According to phonons at Γ and the response to a field (r2SCAN+rVV10), MgBeSe2 (I-42d) has a static permittivity, as AMSET was given it of 7.5 and a polar phonon's effective energy of 51 meV.
According to DFT-r2SCAN, Au4PdTi (C2/m, monoclinic) has a volume of 16.6 Å³ per atom.
At the DFT-r2SCAN level, TaNbCu2Al2 (Amm2) shows a states at the Fermi level of 0.45 per eV per atom.
At the DFT-r2SCAN level, tetragonal zircon BiVO4 (I41/amd) shows a lattice thermal conductivity in its best direction at 300 K by the Boltzmann equation in r2SCAN of 2.50 W/(m K).
According to GW (G₀W₀@r2SCAN), magnesium indium selenide (I422, tetragonal) has a calculated band gap of 0.77 eV.
According to DFT (LDA), Te4Ti2Zr (C2/m, monoclinic) (remark: doubtful: it includes the strain energy of another functional's geometry) has a formation energy of -0.79 eV per atom.
According to r2SCAN+U, Mn3Cr3Sn2O16 (Cm) has a nearest neighbours (Cr–O) of 1.85 Å, a nearest neighbours (Mn–O) of 1.88 Å and a nearest neighbours (Sn–O) of 2.02 Å.
At the r2SCAN+SOC level, CoFeIrNi (Pmmm, orthorhombic) shows a spin magnetisation of 1.51 T.
According to r2SCAN+rVV10, orthorhombic Sc2Te3(001) deposited on rhombohedral InSe(0001) has a work of separation of 0.23 J/m², a shortest distance across of 3.28 Å and an interface dipole of 0.27 eV.
At the r2SCAN+rVV10 level, tetragonal WO3(001) deposited on cubic Mg2Ge(111) shows a work of separation of 1.27 J/m² and a shortest distance across of 1.95 Å.
At the DFT-r2SCAN level, Ba2Mg6Sn3 (P-62m) shows a plasma frequency of 2.08 eV, a rms Fermi velocity of 3.82 ×10⁵ m/s, a resistivity times mean free path of 45.6 ×10⁻¹⁶ Ω m², a lowest plasma frequency of 1.48 eV, a highest plasma frequency of 2.94 eV and a resistivity times mean free path along best axis of 23.6 ×10⁻¹⁶ Ω m².
According to r2SCAN+SOC, conduction-band electrons in double perovskite InO6Sr2Ta has a Seebeck coefficient at 900 K (doping 1e+18 per cm³) of -724 μV/K, a Seebeck coefficient at 900 K (doping 1e+19 per cm³) of -526 μV/K, a Seebeck coefficient at 900 K (doping 1e+20 per cm³) of -330 μV/K and a Seebeck coefficient at 900 K (doping 1e+21 per cm³) of -151 μV/K.